DFT results

## Ba2YInSe5 in Cmc21
r2SCAN+rVV10 results
field gradient Vzz (Y): 1.76 ×10²¹ V/m²
field gradient's asymmetry (Y): 0.51
field gradient Vzz (In): 10.0 ×10²¹ V/m²
field gradient's asymmetry (In): 0.86
quadrupole coupling size (In): 187 MHz
highest NQR line (In): 29.2 MHz

## AlAuLa in Pnma
r²SCAN results
absorption of a small sphere in water (400 to 700 nm): 19 μm²/μm³
absorption of a small sphere in water (700 to 1350 nm): 5.9 μm²/μm³

## AlV3O9 in C2/c
r²SCAN results
energy above hull: 7 meV/atom
cohesive energy: 5.97 eV/atom
density: 2.84 g/cm³

## Ca3PN (110)/trigonal SiO2 (10-11) junction, coincidence cell 2
r2SCAN+rVV10 results
shortest distance across: 1.67 Å

## Al4SnO7 in Pmn21
r²SCAN results
rms displacement at 298 K (O, a): 0.092 Å
rms displacement at 298 K (O, b): 0.096 Å
rms displacement at 298 K (O, c): 0.096 Å

## NpTl5O6 in C2/m
r²SCAN results
mean Bader charge (Tl): 0.72 e
mean Bader charge (Np): 2.85 e
mean Bader charge (O): -1.07 e

## ThTe (110)/InN (10-10) junction
r2SCAN+rVV10 results
remark: this method failed a lab check: work of separation
work of separation: 2.25 J/m²

## two-layer pseudowollastonite (calcium metasilicate) in C2/c, oxygen self-interstitial (O_i), in the growth that favours it most
r2SCAN with HSE06 band edges results
formation energy with Fermi level at valence band top (charge +2): 1.20 eV
formation energy with Fermi level at valence band top (charge +1): 1.57 eV
formation energy with Fermi level at valence band top (charge 0): 2.58 eV
formation energy with Fermi level at valence band top (charge -1): 5.59 eV
formation energy with Fermi level at valence band top (charge -2): 7.70 eV

## La9Sn3C2 in P-3m1
r²SCAN results
electrons outside the atoms per formula unit: 0.02

## magnesium indium selenide in I-42m
r2SCAN+rVV10 shifted to the HSE06 gap results
refractive index at 589 nm (across c): 2.75
refractive index at 589 nm (along c): 2.74

## TaZrScO6 in P42nm, hole carriers
r2SCAN + SOC results
highest power factor over relaxation time (300 K): 5.9 ×10¹⁰ W/(m K² s)
highest power factor over relaxation time (600 K): 15 ×10¹⁰ W/(m K² s)
highest power factor over relaxation time (900 K): 26 ×10¹⁰ W/(m K² s)

## magnesium tantalate in Pbcn, tantalum self-interstitial (Ta_i)
DD-RSH-CAM results
transition level above valence band (-1/-2): 6.04 eV
transition level below conduction band (-1/-2): 1.10 eV
transition level above valence band (-2/-3): 6.14 eV
transition level below conduction band (-2/-3): 1.00 eV

## MoCu2Se4 in I-42m
r2SCAN + SOC results
remark: The undoped crystal's own electrons and holes change the coefficient by 10 μV/K or more up to 10¹⁸ per cm³ at 900 K, and the second set's often at heavier doping and lower temperature too. Those values hang on the gap, and on giving electrons and holes the same relaxation time. r2SCAN usually makes a gap too narrow. HSE06 gives these bands a gap of 1.51 eV
undoped Seebeck coefficient (a, 600 K): 335 μV/K
undoped Seebeck coefficient (a, 900 K): 294 μV/K
undoped Seebeck coefficient (c, 600 K): 248 μV/K
undoped Seebeck coefficient (c, 900 K): 146 μV/K

## BiSnF5 in Cm
r²SCAN results
electrons per atom (filled shells, Sn 5p): 0.8
band centre from the valence band top (filled shells, Sn 5p): -3.69 eV
electrons per atom (filled shells, F 2p): 5.6
band centre from the valence band top (filled shells, F 2p): -3.90 eV

## WAlO4 in C2/m, hole carriers
r2SCAN+U + SOC results
remark: The holes are so heavy that they may hop rather than move in bands, which the calculation assumes
Seebeck coefficient at 300 K (doping 1e+18 per cm³): 816 μV/K
Seebeck coefficient at 300 K (doping 1e+19 per cm³): 618 μV/K
Seebeck coefficient at 300 K (doping 1e+20 per cm³): 419 μV/K
Seebeck coefficient at 300 K (doping 1e+21 per cm³): 218 μV/K

## monolayer ZrSe2 on CuZn(110)
r2SCAN+rVV10 results
unrelaxed work of separation: 0.807 J/m²
spacing: 2.46 Å
work function of the contact: 4.85 eV
change of vacuum level on adding the sheet: 0.134 eV